Calculated properties

Task: estimate the r2SCAN+rVV10 result for CsCuPd3Se4 (space group P3m1, No. 156).
Answer: energy of formation -0.42 eV/atom

Q: What does r2SCAN+rVV10 give for Sr3RhSb3 (space group C2/m, No. 12)?
A: The energy of formation is -0.98 eV/atom.

Task: estimate the PET-OMat-S (machine-learned potential) result for Pd3Pt3Al8 (space group P2/m, No. 10).
Answer: energy of formation -0.73 eV/atom

Task: estimate the DFT (PBEsol) result for ScPt2In (space group P6_3/mmc, No. 194).
Answer: energy of formation -0.89 eV/atom

Task: estimate the r2SCAN+rVV10 result for Tl3ZnCl5 (space group I4/mcm, No. 140).
Answer: energy of formation -1.32 eV/atom

Task: estimate the hybrid DFT (HSE06) result for Ca2HgZnSe4 (space group R3m).
Answer: energy of formation -1.20 eV/atom

Q: What does DFT-LDA give for Ba2ZrNbO6 (space group P4/mmm, No. 123) (1/1 SL) (remark: doubtful: it includes the strain energy of another functional's geometry)?
A: The energy of formation is -3.44 eV/atom.

Q: What does r2SCAN+U give for Ba4InPu3O12 (space group P-1, No. 2)?
A: The energy of formation is -3.12 eV/atom.

Task: estimate the DFT (r2SCAN) result for Hf3Ni2Pd2As4 (space group Pm, No. 6).
Answer: energy of formation -0.81 eV/atom

Q: What does DFT (r2SCAN) give for Y2Ni3AuSi4 (space group P-4m2, No. 115)?
A: The energy of formation is -0.81 eV/atom.

Task: estimate the DFT-LDA result for Ba2InPO6 (space group Fm-3m, No. 225).
Answer: energy of formation -2.62 eV/atom

Task: estimate the DFT-LDA result for BeAg2SiS4 (space group I-42m, No. 121).
Answer: energy of formation -0.59 eV/atom